Task: estimate the r²SCAN result for cubic Li (Im-3m) (-2.25% biaxial strain in the (111) plane).
Answer: ρλ perpendicular to the c-axis 9.398 10⁻¹⁶ Ω m², ρλ product along [001] 9.549 10⁻¹⁶ Ω m², strain energy 1.644 meV per atom and half-trace of the in-plane stress tensor (compression negative) -0.669 GPa